First-principles data

| crystal | space group | system | theory | instantaneous m$_{loc}$ along one axis (DMFT, frontier bands) [μ_B] |
|---|---|---|---|---|
| CrGa$_2$S$_2$Cl$_2$ | Cm, monoclinic | bands: r2scan, kelvin: 600 | r²SCAN+DMFT on the frontier bands at 600 K | 3.99 |